First-principles data

La2SbO2 (I4/mmm)
functional: DFT-r2SCAN
incompressibility: 67 GPa

C18H6Mg3O12 (R-3)
functional: r2SCAN+rVV10
incompressibility: 76 GPa